## YNaSTe (#160)
DFT (r2SCAN) results
unit-cell volume (hexagonal axes, 12 atoms): 334.4 Å³

## silver copper zinc chloride (AgCuZnCl4) (#7)
DFT (r2SCAN) results
unit-cell volume: 337.5 Å³
number of formula units Z: 2
volume per atom: 24.11 Å³

## H2P2ZrO6 (#164)
PBE+D3(BJ) results
unit-cell volume: 140.2 Å³
number of formula units Z: 1

## NaLaHfTiO6 (#216)
DFT (PBEsol) results
conventional cell volume (Z = 4): 497.2 Å³

## CaSr2As2 (P-3m1)
DFT (PBEsol) results
unit cell volume (5 atoms): 149.7 Å³

## Ba2TeBrCl2 (#139)
DFT (r2SCAN) results
cell volume V (24 atoms): 877.9 Å³

## intermetallic MnFe4Co5 (#10)
DFT (PBEsol) results
remark: doubtful
unit-cell volume (10 atoms): 102.2 Å³
volume per atom: 10.22 Å³

## hafnium zirconium niobium nitride (Hf2ZrNb3N6) (#156)
DFT-LDA results
conventional cell volume (Z = 1): 129.6 Å³

## Ti3Ta3C4Si2 (#156)
DFT (PBEsol) results
unit cell volume (12 atoms): 146.5 Å³

## scandium zirconium lead boride (Sc2Zr3Pb2B8) (#187)
DFT (r2SCAN) results
cell volume: 199.8 Å³
number of atoms in the cell: 15
volume per atom: 13.32 Å³

## cesium actinium bismuth telluride (Cs2AcBiTe4) (#10)
DFT (r2SCAN) results
volume of the unit cell: 354.2 Å³
number of atoms in the cell: 8

## Hg2SnSTeSe (Cmcm)
DFT (r2SCAN) results
volume of the unit cell: 616.1 Å³
number of atoms in the cell: 24

## L10 PtZn (#123)
PET-OMAD-S (machine-learned potential) results
unit cell volume: 27.88 Å³
number of atoms in the cell: 2
volume per atom: 13.94 Å³

## Ni (Fm-3m)
DFT (r2SCAN) results
unit cell volume: 42.09 Å³
number of atoms in the cell: 4

## AgCr2S4 (Fd-3m)
DFT (r2SCAN) results
cell volume: 1043 Å³
number of atoms in the cell: 56
volume per atom: 18.63 Å³

## vanadium oxide (V2O3) (#166)
PET-OMAD-S (machine-learned potential) results
unit-cell volume (hexagonal axes, 15 atoms): 270.5 Å³

## lutetium aluminum hydride (LuAlH6) (#166)
optPBE-vdW results
unit cell volume (hexagonal axes, 24 atoms): 196.7 Å³

## gallium scandium oxide (GaScO3) (#160)
SevenNet-l3i5+D3(BJ) (machine-learned potential) results
conventional cell volume (hexagonal axes, Z = 3): 176.2 Å³
volume per atom: 11.75 Å³

## In2GeSTe2 (#156)
DFT (PBEsol) results
conventional cell volume: 153.6 Å³
number of formula units Z: 1
volume per atom: 25.59 Å³

## Tb3ONSe2 (C2/m)
r2SCANh results
unit-cell volume (Z = 4): 585.8 Å³

## cadmium zinc beryllium telluride (Cd2ZnBe7Te10) (#115)
r2SCAN+rVV10 results
volume of the unit cell: 505.6 Å³
number of formula units Z: 1

## CdSb2O6 (#162)
hybrid DFT (HSE06) results
unit cell volume: 116.0 Å³
number of formula units Z: 1

## Y3Co3Sn (Cmcm)
DFT (PBEsol) results
cell volume: 536.5 Å³
number of formula units Z: 4

## intermetallic Pt2Al3 (#164)
PET-OMATPES (a learned potential that was trained on r2SCAN), at its own relaxed structure and not DFT's results
cell volume V: 79.60 Å³
number of formula units Z: 1
volume per atom: 15.92 Å³

## Ge2Si (#156)
PET-OMAD-S (machine-learned potential) results
volume of the unit cell (6 atoms): 130.2 Å³

## Li2Ni3RuO8 (R-3)
r2SCAN+U results
cell volume V (hexagonal axes): 418.7 Å³
number of atoms in the cell: 42
volume per atom: 9.970 Å³

## zinc hafnium zirconium oxide (Zn2HfZrO6) (#123)
DFT (PBE) results
cell volume V: 138.4 Å³
number of formula units Z: 1

## intermetallic Co2RhAg2Al5 (#38)
DFT (PBEsol) results
remark: doubtful: a reported test of magnetic order or of stability may not show what is said of it
conventional cell volume (Z = 2): 279.9 Å³

## ZnGeP2 (#5)
hybrid DFT (HSE06) results
volume of the unit cell (Z = 2): 160.6 Å³

## barium magnesium molybdenum oxide (BaMg2Mo3O12) (#167)
r2SCAN+U results
cell volume V (hexagonal axes): 1868 Å³
number of formula units Z: 6

## Ge8STe7 (#47)
DFT (PBEsol) results
cell volume V: 398.8 Å³
number of formula units Z: 1
volume per atom: 24.93 Å³

## InBiSe2Te (#8)
rVV10 results
volume of the conventional unit cell (10 atoms): 303.8 Å³
volume per atom: 30.38 Å³